Simulation summary

We ran r2SCAN+rVV10 on amorphous TiO2-Ta2O5-HfO2-TeO2 (molar ratio 54.9:14.3:8:22.9) (remark: a learned potential made the glass) and found that its vibrational entropy at 300 K is 2.37 k_B per atom and its zero-point energy is 71.2 meV atom⁻¹.